First-principles data

| crystal | symmetry | method | result |
|---|---|---|---|
| YCuP | P-6m2 | r²SCAN | unit cell volume 52.63 Å³; number of formula units Z 1 |
| BaYS2F | P4/mmm | r2SCAN+rVV10 | unit cell volume 122.8 Å³; number of formula units Z 1 |
| Y2ScAlO6 | P21/c | r²SCAN | unit cell volume (20 atoms) 224.2 Å³ |
| A15 Cr3Ir | - | r²SCAN | unit cell volume (Z = 2) 97.66 Å³ |
| Co2Pt2PdNi | C2/m | SevenNet-0 (machine-learned potential) | unit cell volume (12 atoms) 161.4 Å³ |
| PbCl2 | Fm-3m | revPBE | unit cell volume 364.5 Å³; number of formula units Z 4 |
| spinel Ni2CoO4 | Fd-3m | r2SCAN+U | unit cell volume 549.4 Å³; number of formula units Z 8 |
| AlB3N2P2 | Amm2 | PET-MAD-S 1.6 (machine-learned potential) | unit cell volume (16 atoms) 161.6 Å³ |
| MgZn2Sn5O8 | Pmm2 | rVV10 | unit cell volume (Z = 1) 278.1 Å³; volume per atom 17.38 Å³ |
| CsRbPtCl4Br2 | I-4m2 | HSEsol | unit cell volume 536.2 Å³; number of atoms in the cell 18 |
| Ta2NbPtS8 | Pmm2 | r2SCAN+rVV10 | unit cell volume (12 atoms) 236.1 Å³ |
| Sc3Zn2InO8 | Cm | GGA-PBE | unit cell volume (28 atoms) 360.3 Å³ |
| Li2CdSb | Fm-3m | GGA-PBEsol | unit cell volume (Z = 4) 300.6 Å³ |
| Sr4Ca3Co4Ge(PO4)8 | P1 | r2SCAN+U | unit cell volume 651.6 Å³; number of atoms in the cell 52; volume per atom 12.53 Å³ |
| Y3ScO | Pm-3m | optB86b-vdW | unit cell volume (5 atoms) 112.4 Å³ |
| ordered ZnTe0.5Se0.5 | P-4m2 | GGA-PBEsol | unit cell volume (4 atoms) 100.5 Å³ |